DFT results

[r2SCAN+rVV10] ordered K0.5Li0.5YGeS3 (R-3): K0 = 32 GPa
[r2SCAN+rVV10] C6H6CuN2O4 (C2/c): K0 = 27 GPa
[r2SCAN meta-GGA] MgBe2S3 (Cc): K0 = 82 GPa
[r2SCAN+rVV10] MoTeSe (R3m): K0 = 45 GPa